DFT results

r2SCAN+rVV10 gives RbCdRhBr6 [P312] a unit cell volume (9 atoms) of 301.0 Å³.
DFT-PBE predicts that Nd2CoAl6 [Fm-3m] has a unit cell volume (36 atoms) of 690.8 Å³.
DFT-r2SCAN predicts that Ca15Bi32ZnO64 [C2/m] has a unit cell volume of 3846 Å³ and a number of formula units Z of 2.
r2SCAN+rVV10 predicts that chalcopyrite lithium gallium telluride has a unit cell volume of 471.7 Å³ and a number of atoms in the cell of 16.
DFT-r2SCAN predicts that MgPt2ScY [I-4m2] has a unit cell volume (10 atoms) of 207.5 Å³.
PET-OMat-S (machine-learned potential) predicts that NbCoSi [P-62m] has a unit cell volume of 122.1 Å³ and a number of formula units Z of 3.
DFT (LDA) predicts that Pb3GeS4 [P4/mmm] has a unit cell volume (8 atoms) of 185.2 Å³ and a volume per atom of 23.14 Å³.
DFT-HSE06 predicts that Ca9O18Si4 [P21] has a unit cell volume (Z = 2) of 890.3 Å³ and a volume per atom of 14.36 Å³.
r2SCAN+rVV10 gives BrGaI2V [Pnma] a unit cell volume (Z = 4) of 608.8 Å³.
DFT-r2SCAN gives Cu2GaAl2 [Pmmn] a unit cell volume of 145.8 Å³ and a number of atoms in the cell of 10.
DFT-r2SCAN gives RuNiSi2 [P21] a unit cell volume (8 atoms) of 95.97 Å³.
DFT-PBE predicts that SeTeZn2 [P3m1] has a unit cell volume of 105.7 Å³ and a number of formula units Z of 1.